DFT results

r2SCAN meta-GGA predicts that TcCo2RuP2 (space group Pmn21) has a cell volume V of 139.6 Å³ and a number of atoms in the cell of 12.
PBE+D3(BJ) gives Hf3TiS8 (space group P2/m) a cell volume V of 248.4 Å³, a number of atoms in the cell of 12 and a volume per atom of 20.70 Å³.
r2SCAN+rVV10 gives BiFeTe3 (space group Pm-3m) a cell volume V (5 atoms) of 137.3 Å³.
r2SCAN meta-GGA gives Ba3Ta3O10 (space group C2/m) a cell volume V (Z = 4) of 945.9 Å³ and a volume per atom of 14.78 Å³.
r2SCAN meta-GGA predicts that NiRuSb6 (space group Pn-3) has a cell volume V of 785.6 Å³ and a number of formula units Z of 4.
r2SCAN meta-GGA gives ScTaAl4 (space group F-43m) a cell volume V (24 atoms) of 397.2 Å³.
r2SCAN meta-GGA gives K2Be3SiAs4 (space group C222) a cell volume V of 408.2 Å³, a number of atoms in the cell of 20 and a volume per atom of 20.41 Å³.
r2SCAN meta-GGA predicts that EuSiF6 (space group P-31c) has a cell volume V of 232.5 Å³ and a number of formula units Z of 2.
PET-MAD-S 1.6 (machine-learned potential) gives GeSiO4 (space group P21) a cell volume V (12 atoms) of 174.1 Å³.
r2SCAN+rVV10 predicts that Tl4CePu3Se8 (space group R-3m) has a cell volume V (hexagonal axes, Z = 3) of 1446 Å³.
PET-MAD-S 1.6 (machine-learned potential) gives MgCd3S4 (space group R3m) a cell volume V (hexagonal axes) of 592.4 Å³ and a number of formula units Z of 3.
GGA-PBEsol gives K10N3Br (space group P-6m2) a cell volume V of 500.4 Å³ and a number of atoms in the cell of 14.
MS-PBEl predicts that Ag2Ge3 (space group P63/mmc) has a cell volume V of 196.7 Å³ and a number of atoms in the cell of 10.
r2SCAN meta-GGA gives RaEuTa2O7 (space group Immm) a cell volume V of 649.4 Å³, a number of atoms in the cell of 44 and a volume per atom of 14.76 Å³.
GGA-PBEsol gives Sn2Si3CGe4 (space group Imm2) a cell volume V (Z = 2) of 424.6 Å³.
GFN1-xTB (tight binding) predicts that SnSi3 (space group Cmcm) has a cell volume V of 387.7 Å³, a number of atoms in the cell of 16 and a volume per atom of 24.23 Å³.